DFT results

Crystal & Space group & Theory & Magnetic moment on the manganese atom [Bohr magnetons] \\
\hline
Cs2KMnCl6 & I4/mmm & r2SCAN+U+rVV10 & 3.75 \\